First-principles data

| Formula | Space group | Theory | Result |
|---|---|---|---|
| TaS3 | P21/m | r2SCAN+rVV10 | resistivity times mean free path along worst axis 129 ×10⁻¹⁶ Ω m² |
| orthorhombic Sr3Pd4Sb4 | Pmmm, orthorhombic | r2SCAN+rVV10 | resistivity times mean free path along worst axis 36.3 ×10⁻¹⁶ Ω m² |
| orthorhombic Y3Zn3Al8 | Immm, orthorhombic | r2SCAN meta-GGA | resistivity times mean free path along worst axis 30.7 ×10⁻¹⁶ Ω m² |
| tetragonal Sc6RuRh | I4/mmm, tetragonal | r2SCAN meta-GGA | resistivity times mean free path along worst axis 32.5 ×10⁻¹⁶ Ω m²; spin polarisation of current 55 % |
| orthorhombic TaRuS4 | Pmn21, orthorhombic | r2SCAN+rVV10 | resistivity times mean free path along worst axis 290 ×10⁻¹⁶ Ω m² |
| monoclinic Y2Ru2Sn2C | C2/m, monoclinic | r2SCAN meta-GGA | resistivity times mean free path along worst axis 33.8 ×10⁻¹⁶ Ω m² |
| MgRh5 | Cm | r2SCAN meta-GGA | resistivity times mean free path along worst axis 14.9 ×10⁻¹⁶ Ω m²; spin polarisation of current 5 % |
| Sc2NiAuC | P4/mmm | r2SCAN meta-GGA | resistivity times mean free path along worst axis 13.4 ×10⁻¹⁶ Ω m² |